TiNi15Ge4 in P4/mmm / r2SCAN / energy above hull: 1 meV/atom / cohesive energy: 4.79 eV/atom / states at Fermi level: 0.50 per eV per atom / unenhanced Sommerfeld coefficient: 23.6 mJ/(mol K²) / density: 9.12 g/cm³
RuRhYb2O6 in C2/m, No. 12 / r2SCAN / energy above hull: 113 meV/atom / cohesive energy: 5.45 eV/atom / states at Fermi level: 0.85 per eV per atom / unenhanced Sommerfeld coefficient: 20.1 mJ/(mol K²) / density: 9.30 g/cm³ / formation energy with spin-orbit coupling: -2.182 eV/atom